DFT results

| Crystal | Symmetry | Theory | Remark | Highest polar longitudinal frequency [cm-1] | measured |
|---|---|---|---|---|---|
| čejkaite (Na₄UO₂(CO₃)₃) | Cc | r2SCAN | - | 1648 | - |
| TiRhAs | F-43m | r2SCAN | - | 304 | - |
| Zn2GeTe4 | I-42m | r2SCAN and r2SCAN+rVV10 | - | 233 | - |
| åkermanite (Ca₂MgSi₂O₇) | - | r2SCAN | - | 1095 | - |
| chromium tantalum fluoride CrTa₂F₁₂ | P-1 | r2SCAN+U+rVV10 and HSE06 | - | 742 | - |
| CsCl-type BaSe | - | r2SCAN and r2SCAN+rVV10 | - | 171 | BaSe (Fm-3m): zone-centre LO phonon = 156 cm⁻¹ |
| niobium vanadium oxide NbV₂O₆ | P1 | r2SCAN+U and HSE06 | - | 910 | - |
| Cs₃(B₁₂H₁₂)Br | R-3m | r2SCAN | - | 2588 | - |
| alpha-BiB3O6 | C2 | r2SCAN | - | 1526 | - |
| strontium yttrium aluminum oxide SrYAl₃O₇ | Cmm2 | r2SCAN | - | 976 | - |
| InGeSe₃ | P-31m | r2SCAN and r2SCAN+rVV10 | - | 297 | - |
| rhombohedral BaBiO3 | R-3 | r2SCAN | has imaginary modes | 525 | - |
| Cd4Be3Si3O12Se | P-43n | r2SCAN | - | 1011 | - |
| MgSnO3 | R3c | r2SCAN | - | 728 | - |
| LaSbO4 | P21/c | r2SCAN | - | 718 | - |
| zinc molybdenum oxide ZnMoO₄ | P-1 | r2SCAN | - | 1004 | - |
| AsS₅F | P1 | r2SCAN and r2SCAN+rVV10 | - | 574 | - |
| LaCuFeO₄(O₂) | P1 | r2SCAN+U and HSE06 | - | 1192 | - |
| barium magnesium vanadium fluoride BaMgVF₆ | P-31c | r2SCAN+U and HSE06 | - | 529 | - |
| copper nickel oxide CuNi₃O₄ | Cmmm | r2SCAN+U and HSE06 | - | 612 | - |
| Ca5Sb3F | I4/mcm | r2SCAN and r2SCAN+rVV10 | - | 330 | - |
| Sr3UO6 | P21/c | r2SCAN | - | 660 | - |
| SrSiN₂ | P2₁/c | r2SCAN | - | 1087 | - |
| zeolite Li-ABW (LiAlSiO₄·H₂O) | - | r2SCAN | - | 3691 | - |